First-principles data

InGaZnO$_4$ (indium gallium zinc oxide) in P2/m, monoclinic, F–Al defect pair (F$_{O}$–Al$_{Ga}$), ordered alloy structure by HSE06 hybrid DFT (remark: shallow levels aren't counted) → only stable charge state 1 e
Mg$_4$SnB$_2$ (magnesium tin boride) in R3m, rhombohedral by r2SCAN meta-GGA → crystallographic density D$_x$ 3.38 g/cm^3, decomposition energy (negative if stable) 68 meV/atom, cohesive energy of the solid 3.33 eV per atom, Fermi-level density of states 0.28 per eV per atom
K$_2$Mg$_2$SbP in P4mm, tetragonal, superlattice with a 1 + 1 repeat by r2SCAN+rVV10 → formation enthalpy -0.7 eV per atom
Pr$_2$CdO$_2$ (praseodymium cadmium oxide) in I4/mmm, tetragonal by r2SCAN meta-GGA → volume 22 Å^3/atom
tetragonal WSi$_2$(110) contact to orthorhombic Cs$_2$S$_3$(110) by r2SCAN+rVV10 with HSE06 band edges (remark: this method failed a lab check: a barrier's change between two metals on one substrate) → φ$_{Bn}$ 1.20 eV, φ$_{Bp}$ 1.22 eV
orthorhombic Sc3MnC4 (scandium manganese carbide) in Immm by r2SCAN meta-GGA → average Bader charge of Sc 1.65 e, average Bader charge of Mn 0.51 e, average Bader charge of C -1.37 e
Mg$_3$(BO$_3$)F$_3$ in P6$_3$/m, hexagonal by r2SCAN meta-GGA → B quadrupolar coupling magnitude 2.79 MHz, highest B NQR frequency 1.40 MHz, EFG V$_{zz}$ (O) -6.36 ×10²¹ V/m², η$_Q$(O) 0.91, O quadrupolar coupling magnitude 3.94 MHz, highest O NQR frequency 1.06 MHz
SnSbTeSe$_2$ in P2$_1$/m, monoclinic by r2SCAN+rVV10 → EFG V$_{zz}$ (Sn) -4.40 ×10²¹ V/m², η$_Q$(Sn) 0.95, EFG V$_{zz}$ (Sb) 2.13 ×10²¹ V/m², η$_Q$(Sb) 0.16, Sb quadrupolar coupling magnitude 27.9 MHz, highest Sb NQR frequency 8.34 MHz
L12 ZrRh$_3$ by optB86b-vdW → formation enthalpy -0.7 eV per atom
LuGaAs2 in P3m1 by r2SCAN+rVV10 → volume 23 Å^3/atom
L10 TiGa by r2SCAN meta-GGA → modulus of elasticity in shear 81.0 GPa, Young's modulus E 201 GPa, Poisson's ratio 0.24, crystallographic density D$_x$ 6.33 g/cm^3, bulk modulus −V(∂P/∂V) 128 GPa, universal anisotropy index A^U 0.54
Ti5NiPd4 in P4/mmm by r2SCAN meta-GGA → magnetization 0.067 T, spin polarization ratio at the Fermi level 7 %
amorphous 73.2ZnO-9.3In$_2$O$_3$-17.5WO$_3$ (mol%) by r2SCAN with HSE06's shift (remark: a learned potential made the glass) → refractive index n at λ = 633 nm 2.051
Au$_6$Sn$_2$Ge (gold tin germanide) in C2/m, monoclinic by r2SCAN meta-GGA → Au 5d partial density of states at the Fermi level per eV per Au atom 0.10, Sn 5s partial density of states at the Fermi level per eV per Sn atom 0.10, Sn 5p partial density of states at the Fermi level per eV per Sn atom 0.40, Ge 4s partial density of states at the Fermi level per eV per Ge atom 0.084, Ge 4p partial density of states at the Fermi level per eV per Ge atom 0.50
Zn$_4$P$_6$N$_{12}$S in I$\bar{4}$3m, cubic, hole carriers by HSE06 + spin-orbit coupling → peak τ-scaled power factor σS²/τ at 300 K 22 ×10¹⁰ W/(m K² s), peak τ-scaled power factor σS²/τ at 600 K 32 ×10¹⁰ W/(m K² s), peak τ-scaled power factor σS²/τ at 900 K 35 ×10¹⁰ W/(m K² s)
Hf$_2$InC (hafnium indium carbide) in R3m, rhombohedral by r2SCAN meta-GGA → n(Hf 5d) per atom summed over filled states 2.9, occupied Hf 5d band centre relative to E$_F$ -2.78 eV, n(In 5s) per atom summed over filled states 1.1, occupied In 5s band centre relative to E$_F$ -5.43 eV, n(In 5p) per atom summed over filled states 2.2, occupied In 5p band centre relative to E$_F$ -2.63 eV
La2RhAl3 in P63/mmc, (10-10) surface, ending in 2 La over Al by r2SCAN meta-GGA → mean in-plane tensile surface stress 2.5 N/m
CaNb3Se6 in P63/mcm by r2SCAN meta-GGA → Ca 3d partial density of states at the Fermi level per eV per Ca atom 0.094, Nb 4d partial density of states at the Fermi level per eV per Nb atom 1.08, Se 4p partial density of states at the Fermi level per eV per Se atom 0.10
tetragonal HoCo2Si2 (holmium cobalt silicide) in I4/mmm by r2SCAN meta-GGA → resistivity ρ$_a$ at T = 300 K 17 μΩ cm, resistivity ρ$_c$ at T = 300 K 8.3 μΩ cm
AgNiTe$_4$ (silver nickel telluride) in P2/m, monoclinic by r2SCAN+rVV10 → unscreened Drude plasma frequency ħω_p 4.59 eV, minimum unscreened plasma energy over polarizations 3.58 eV, lowest-energy plasmon 17.12 eV, −Re(ε)/Im(ε) at a wavelength of 633 nm 0.83, solar absorptance at zero transmittance 29 %, visible light transmission (VLT) through a 10 nm film 24 %
TaTi$_3$C$_2$N$_2$ in I4/mmm, tetragonal by r2SCAN meta-GGA → density of states within about 0.2 eV of the Fermi energy 0.342 states/eV per atom
Ta2Zn3Al3 in Pmmm by r2SCAN meta-GGA → modulus of elasticity in shear 91.1 GPa, Young's modulus E 225 GPa, Poisson's ratio 0.24, crystallographic density D$_x$ 8.80 g/cm^3, bulk modulus −V(∂P/∂V) 143 GPa, universal anisotropy index A^U 0.05
TeSe in P1 by r2SCAN+rVV10 → stiffness coefficient c$_{45}$ 0.7 GPa, stiffness coefficient c$_{46}$ 1.0 GPa, stiffness coefficient c$_{56}$ 12.0 GPa
Sr$_2$Pd$_4$AsP$_3$ in P$\bar{4}$m2, tetragonal by r2SCAN meta-GGA → average Bader volume of Sr 17.4 Å3, average Bader volume of Pd 18.7 Å3, average Bader volume of As 18.8 Å3, average Bader volume of P 19.1 Å3
Ba$_2$CuTaS$_6$ (barium copper tantalum sulfide) in P$\bar{3}$m1, trigonal by r2SCAN meta-GGA → EFG V$_{zz}$ (Ba) 4.87 ×10²¹ V/m², η$_Q$(Ba) 0.01, Ba quadrupolar coupling magnitude 27.8 MHz, highest Ba NQR frequency 13.9 MHz, EFG V$_{zz}$ (Cu) 0.54 ×10²¹ V/m², η$_Q$(Cu) 0.12
PdPt2SbTe in P21/m by rMS-RPBEl (remark: doubtful: the cells may differ in a second way, such as a distortion that only some of them made, so their differences needn't come from the stated change) → density of states within about 0.2 eV of the Fermi energy 0.413 states/eV per atom
C$_{18}$H$_{15}$ClN$_2$O$_2$S in P$\bar{1}$, triclinic by r2SCAN+rVV10 shifted to the HSE06 gap → n$_∞$ 1.81, high-frequency dielectric constant 3.26, n at 589 nm 1.87, birefringence in the long-wavelength limit 0.335, birefringence value (Δn) at λ = 589 nm 0.399, constringence 16
BaWF$_6$ (barium tungsten fluoride) in C2/m, monoclinic by r2SCAN+U → magnitude of m$_s$(W) with SOC 0.89 Bohr magnetons, net spin magnetic moment including spin–orbit interaction 1.95 μB per formula unit
Ag$_2$CuPSe$_4$ in I$\bar{4}$, tetragonal by r2SCAN + spin-orbit coupling (remark: The undoped crystal's own electrons and holes change the coefficient by 10 μV/K or more up to 10¹⁸ per cm³ at 600 K and up to 10¹⁹ at 900 K, and the second set's often at heavier doping and lower temperature too. Those values, of which some even have their sign reversed, hang on the gap, and on giving electrons and holes the same relaxation time. r2SCAN usually makes a gap too narrow. HSE06 gives these bands a gap of 1.22 eV) → intrinsic σ/τ at 600 K 0.025 ×10¹⁸ per Ω m s, intrinsic σ/τ at 900 K 0.29 ×10¹⁸ per Ω m s
Ni2Si on Si(111), with segregated Ag by r2SCAN with HSE06 band edges (remark: this method failed its lab check) → φ$_{Bn}$ 0.57 eV, φ$_{Bp}$ 0.55 eV
Cu$_5$Mn$_2$O$_{10}$ (copper manganese oxide) in P$\bar{1}$, triclinic by r2SCAN+U → theoretical band gap 0.8 eV
Zr$_2$Ni$_2$GaSb (zirconium nickel gallium antimonide) in I$\bar{4}$2d, tetragonal by r2SCAN + spin-orbit coupling (remark: The undoped crystal's own electrons and holes change the coefficient by 10 μV/K or more up to 10¹⁸ per cm³ at 600 K and up to 10²⁰ at 900 K, and the second set's often at heavier doping and lower temperature too. Those values, of which some even have their sign reversed, hang on the gap, and on giving electrons and holes the same relaxation time. HSE06 gives these bands a gap of 0.71 eV) → undoped conductivity σ along lattice vector a divided by scattering time τ at 600 K 0.022 ×10¹⁸ per Ω m s, undoped conductivity σ along lattice vector a divided by scattering time τ at 900 K 0.39 ×10¹⁸ per Ω m s, c-axis electrical conductivity per relaxation time σ/τ of the undoped material at 600 K 0.019 ×10¹⁸ per Ω m s, c-axis electrical conductivity per relaxation time σ/τ of the undoped material at 900 K 0.33 ×10¹⁸ per Ω m s